{"formula": "C36H38N4O2", "sg": "C2", "xc": "r2SCAN+rVV10", "volume of the unit cell [Å³]": 1429, "number of atoms in the cell": 160}
{"formula": "ScAgCs2Cl6", "sg": "Fm-3m", "xc": "r2SCAN", "volume of the unit cell (Z = 4) [Å³]": 1148}
{"formula": "Ga2PdPtSc2", "sg": "P-6m2", "xc": "OFR2", "volume of the unit cell (6 atoms) [Å³]": 100.7}
{"formula": "wolframite-type scandium orthotantalate", "sg": "P2/c", "xc": "RPBE", "volume of the unit cell [Å³]": 146.0, "number of formula units Z": 2}
{"formula": "Zn4Se3Te", "sg": "Cm", "xc": "PET-OMAD-S (machine-learned potential)", "volume of the unit cell [Å³]": 379.6, "number of formula units Z": 2}
{"formula": "Mo2CoPt5", "sg": "Amm2", "xc": "SevenNet-0 (machine-learned potential)", "volume of the unit cell (Z = 2) [Å³]": 241.6}
{"formula": "MgCo2O4", "sg": "Pmmn", "xc": "PET-OMAD-S (machine-learned potential)", "volume of the unit cell (Z = 4) [Å³]": 264.1}
{"formula": "Hg2Cd2S2SeTe", "sg": "Amm2", "xc": "PET-OMat-S (machine-learned potential)", "volume of the unit cell [Å³]": 478.8, "number of formula units Z": 2}
{"formula": "BaSrZnMoO6", "sg": "F-43m", "xc": "r2SCAN", "volume of the unit cell [Å³]": 516.4, "number of atoms in the cell": 40}
{"formula": "TlBO3", "sg": "R-3c", "xc": "r2SCAN", "volume of the unit cell (hexagonal axes) [Å³]": 345.9, "number of atoms in the cell": 30}
{"formula": "half-Heusler MgLiAs", "xc": "PET-OMat-S (machine-learned potential)", "volume of the unit cell [Å³]": 239.1, "number of atoms in the cell": 12, "volume per atom [Å³]": 19.92}
{"formula": "ZnHgCd2Se4", "sg": "Ima2", "xc": "HSE06", "volume of the unit cell [Å³]": 882.9, "number of formula units Z": 4}